Computed values

r²SCAN run on K3LiO7P2 (space group C2221) finished: V_zz(Li) = 0.079 ×10²¹ V/m², EFG asymmetry parameter η at the Li site = 0.72, modulus of the lithium nuclear quadrupole coupling e²Qq/h = 0.076 MHz, highest pure quadrupole resonance frequency of lithium = 0.041 MHz, V_zz(P) = 6.60 ×10²¹ V/m², EFG asymmetry parameter η at the P site = 0.13
r²SCAN run on B2CNp (space group R-3m) finished: V_zz(B) = 1.03 ×10²¹ V/m², EFG asymmetry parameter η at the B site = 1, modulus of the boron nuclear quadrupole coupling e²Qq/h = 1.01 MHz, highest pure quadrupole resonance frequency of boron = 0.581 MHz, V_zz(C) = 2.79 ×10²¹ V/m², EFG asymmetry parameter η at the C site = 0.73
r²SCAN run on δ′-NbN (space group P63/mmc) finished: V_zz(Nb) = 3.24 ×10²¹ V/m², EFG asymmetry parameter η at the Nb site = 0.00, modulus of the niobium nuclear quadrupole coupling e²Qq/h = 25.1 MHz, highest pure quadrupole resonance frequency of niobium = 4.18 MHz, V_zz(N) = -0.75 ×10²¹ V/m², EFG asymmetry parameter η at the N site = 0.00
r²SCAN run on OPPaTc (space group P4/nmm) finished: V_zz(O) = -0.55 ×10²¹ V/m², EFG asymmetry parameter η at the O site = 0.00, modulus of the oxygen nuclear quadrupole coupling e²Qq/h = 0.340 MHz, highest pure quadrupole resonance frequency of oxygen = 0.102 MHz
r²SCAN run on Ag2CaGe (space group Cmc21) finished: V_zz(Ca) = 1.19 ×10²¹ V/m², EFG asymmetry parameter η at the Ca site = 0.16, modulus of the calcium nuclear quadrupole coupling e²Qq/h = 1.18 MHz, highest pure quadrupole resonance frequency of calcium = 0.252 MHz, V_zz(Ge) = -4.60 ×10²¹ V/m², EFG asymmetry parameter η at the Ge site = 0.91
r²SCAN+rVV10 run on CLaY (space group Pmmn) finished: V_zz(C) = -0.68 ×10²¹ V/m², EFG asymmetry parameter η at the C site = 0.94
r²SCAN run on ordered Hf0.5Zr0.5Au3 (space group C2/m) finished: V_zz(Hf) = 8.14 ×10²¹ V/m², modulus of the hafnium nuclear quadrupole coupling e²Qq/h = 663 MHz, highest pure quadrupole resonance frequency of hafnium = 142 MHz, V_zz(Zr) = 4.04 ×10²¹ V/m², EFG asymmetry parameter η at the Zr site = 0.18
r²SCAN run on YbCN3H3 (space group P63/m) finished: V_zz(C) = 3.35 ×10²¹ V/m², EFG asymmetry parameter η at the C site = 0.00, V_zz(N) = 6.30 ×10²¹ V/m², EFG asymmetry parameter η at the N site = 0.37, modulus of the nitrogen nuclear quadrupole coupling e²Qq/h = 3.12 MHz, highest pure quadrupole resonance frequency of nitrogen = 2.62 MHz
r²SCAN+rVV10 run on AuGa2Se4 (space group P-42m) finished: V_zz(Ga) = 1.84 ×10²¹ V/m², EFG asymmetry parameter η at the Ga site = 0.23, modulus of the gallium nuclear quadrupole coupling e²Qq/h = 7.63 MHz, highest pure quadrupole resonance frequency of gallium = 3.85 MHz, V_zz(Se) = -11.3 ×10²¹ V/m², EFG asymmetry parameter η at the Se site = 0.30
r²SCAN run on As4FeV3 (space group Pm) finished: V_zz(Fe) = 5.65 ×10²¹ V/m², EFG asymmetry parameter η at the Fe site = 0.51
r²SCAN run on MgCrIr4Ga2 (space group P4/mmm) finished: V_zz(Mg) = -0.06 ×10²¹ V/m², EFG asymmetry parameter η at the Mg site = 0.21, modulus of the magnesium nuclear quadrupole coupling e²Qq/h = 0.303 MHz, highest pure quadrupole resonance frequency of magnesium = 0.090 MHz, EFG asymmetry parameter η at the Cr site = 0.93
r²SCAN run on LuPt2Th (space group Amm2) finished: V_zz(Lu) = -2.79 ×10²¹ V/m², EFG asymmetry parameter η at the Lu site = 0.85, modulus of the lutetium nuclear quadrupole coupling e²Qq/h = 235 MHz, highest pure quadrupole resonance frequency of lutetium = 46.6 MHz, V_zz(Th) = -5.16 ×10²¹ V/m²
r²SCAN run on CaIr2Ge2 (space group P4/nmm) finished: V_zz(Ca) = 0.79 ×10²¹ V/m², EFG asymmetry parameter η at the Ca site = 0.00, modulus of the calcium nuclear quadrupole coupling e²Qq/h = 0.784 MHz, highest pure quadrupole resonance frequency of calcium = 0.168 MHz
r²SCAN+U run on Ag2CuFeF7 (space group C2/c) finished: V_zz(Cu) = -21.9 ×10²¹ V/m², EFG asymmetry parameter η at the Cu site = 0.89, modulus of the copper nuclear quadrupole coupling e²Qq/h = 117 MHz, highest pure quadrupole resonance frequency of copper = 65.5 MHz, V_zz(Fe) = 3.87 ×10²¹ V/m², EFG asymmetry parameter η at the Fe site = 0.97
r²SCAN run on In4PdY (space group Cmcm) finished: V_zz(Y) = 5.56 ×10²¹ V/m², EFG asymmetry parameter η at the Y site = 0.46, V_zz(Pd) = 2.40 ×10²¹ V/m², EFG asymmetry parameter η at the Pd site = 0.29, modulus of the palladium nuclear quadrupole coupling e²Qq/h = 38.3 MHz, highest pure quadrupole resonance frequency of palladium = 11.3 MHz
r²SCAN run on CaPO3 (space group P21/c) finished: V_zz(Ca) = 1.96 ×10²¹ V/m², EFG asymmetry parameter η at the Ca site = 0.66, modulus of the calcium nuclear quadrupole coupling e²Qq/h = 1.94 MHz, highest pure quadrupole resonance frequency of calcium = 0.396 MHz, V_zz(P) = 1.49 ×10²¹ V/m², EFG asymmetry parameter η at the P site = 0.36
r²SCAN run on Pt2Rh5Ru2 (space group P-1) finished: V_zz(Ru) = 1.53 ×10²¹ V/m², EFG asymmetry parameter η at the Ru site = 0.63, modulus of the ruthenium nuclear quadrupole coupling e²Qq/h = 17.0 MHz, highest pure quadrupole resonance frequency of ruthenium = 4.78 MHz
r²SCAN+rVV10 run on AgLaSrTe3 (space group Pnma) finished: V_zz(Ag) = -2.13 ×10²¹ V/m², EFG asymmetry parameter η at the Ag site = 0.57, V_zz(Sr) = -2.10 ×10²¹ V/m², EFG asymmetry parameter η at the Sr site = 0.24, modulus of the strontium nuclear quadrupole coupling e²Qq/h = 15.5 MHz, highest pure quadrupole resonance frequency of strontium = 2.57 MHz
r²SCAN+rVV10 run on NaCHN4·H2O (space group Pmma) finished: V_zz(O) = -12.8 ×10²¹ V/m², EFG asymmetry parameter η at the O site = 0.86, modulus of the oxygen nuclear quadrupole coupling e²Qq/h = 7.93 MHz, highest pure quadrupole resonance frequency of oxygen = 2.14 MHz
r²SCAN+U run on MgV2O5 (space group Cmcm) finished: V_zz(Mg) = -0.78 ×10²¹ V/m², EFG asymmetry parameter η at the Mg site = 0.82, modulus of the magnesium nuclear quadrupole coupling e²Qq/h = 3.77 MHz, highest pure quadrupole resonance frequency of magnesium = 1.03 MHz, V_zz(V) = 7.87 ×10²¹ V/m², EFG asymmetry parameter η at the V site = 0.05
r²SCAN+U run on Ba4Mn2O7 (space group Cmce) finished: V_zz(Ba) = 8.75 ×10²¹ V/m², EFG asymmetry parameter η at the Ba site = 0.72, modulus of the barium nuclear quadrupole coupling e²Qq/h = 49.9 MHz, highest pure quadrupole resonance frequency of barium = 27.0 MHz, V_zz(Mn) = -2.63 ×10²¹ V/m², EFG asymmetry parameter η at the Mn site = 0.94
r²SCAN+rVV10 run on FPtS4 (space group P-1) finished: V_zz(F) = 25.4 ×10²¹ V/m², EFG asymmetry parameter η at the F site = 0.13
r²SCAN run on AcO6TaTi (space group C2) finished: V_zz(Ti) = -2.03 ×10²¹ V/m², EFG asymmetry parameter η at the Ti site = 0.68, modulus of the titanium nuclear quadrupole coupling e²Qq/h = 12.2 MHz, highest pure quadrupole resonance frequency of titanium = 2.48 MHz, V_zz(Ta) = 8.45 ×10²¹ V/m², EFG asymmetry parameter η at the Ta site = 0.62
r²SCAN run on InPd2S3 (space group P-3m1) finished: V_zz(In) = -9.30 ×10²¹ V/m², EFG asymmetry parameter η at the In site = 0.00, modulus of the indium nuclear quadrupole coupling e²Qq/h = 174 MHz, highest pure quadrupole resonance frequency of indium = 28.9 MHz, V_zz(S) = -2.69 ×10²¹ V/m², EFG asymmetry parameter η at the S site = 0.91
r²SCAN run on TaNbRhIr (space group I-4m2) finished: V_zz(Rh) = 3.74 ×10²¹ V/m², EFG asymmetry parameter η at the Rh site = 0.00
r²SCAN run on AuCTi2 (space group Cmcm) finished: V_zz(C) = 0.79 ×10²¹ V/m², EFG asymmetry parameter η at the C site = 0.26
r²SCAN+rVV10 run on Br2CeI4K2 (space group C2/m) finished: V_zz(I) = 8.62 ×10²¹ V/m², EFG asymmetry parameter η at the I site = 0.72, modulus of the iodine nuclear quadrupole coupling e²Qq/h = 143 MHz, highest pure quadrupole resonance frequency of iodine = 39.7 MHz, V_zz(Br) = 4.94 ×10²¹ V/m², EFG asymmetry parameter η at the Br site = 0.24
r²SCAN run on La2Pd4InGe3 (space group P-4m2) finished: V_zz(La) = 4.79 ×10²¹ V/m², EFG asymmetry parameter η at the La site = 0.69, modulus of the lanthanum nuclear quadrupole coupling e²Qq/h = 23.9 MHz, highest pure quadrupole resonance frequency of lanthanum = 4.85 MHz, V_zz(In) = -10.9 ×10²¹ V/m², EFG asymmetry parameter η at the In site = 0.00
r²SCAN+rVV10 run on BeCl4KNa (space group P21/m) finished: V_zz(K) = -0.92 ×10²¹ V/m², EFG asymmetry parameter η at the K site = 0.36, modulus of the potassium nuclear quadrupole coupling e²Qq/h = 1.34 MHz, highest pure quadrupole resonance frequency of potassium = 0.685 MHz, V_zz(Na) = 0.41 ×10²¹ V/m², EFG asymmetry parameter η at the Na site = 0.61
r²SCAN run on InIrPdZn (space group Pmmm) finished: V_zz(Pd) = 8.60 ×10²¹ V/m², EFG asymmetry parameter η at the Pd site = 0.35, modulus of the palladium nuclear quadrupole coupling e²Qq/h = 137 MHz, highest pure quadrupole resonance frequency of palladium = 40.2 MHz, V_zz(Zn) = 3.98 ×10²¹ V/m², EFG asymmetry parameter η at the Zn site = 0.29
r²SCAN run on LaN4Sr (space group C2) finished: V_zz(Sr) = 3.89 ×10²¹ V/m², EFG asymmetry parameter η at the Sr site = 0.39, modulus of the strontium nuclear quadrupole coupling e²Qq/h = 28.7 MHz, highest pure quadrupole resonance frequency of strontium = 4.72 MHz, V_zz(La) = 9.02 ×10²¹ V/m², EFG asymmetry parameter η at the La site = 0.44
r²SCAN run on Fe10ZnAl5 (space group I422) finished: V_zz(Zn) = -1.91 ×10²¹ V/m², EFG asymmetry parameter η at the Zn site = 0.08, modulus of the zinc nuclear quadrupole coupling e²Qq/h = 5.63 MHz, highest pure quadrupole resonance frequency of zinc = 1.69 MHz